| Compound | Space group | Functional | Width of hyperbolic range [eV] | Mean interband ε2 from 800 to 2500 nm |
|---|---|---|---|---|
| In2Cu4MnMg | #123 | r2SCAN | 0.00 | 24 |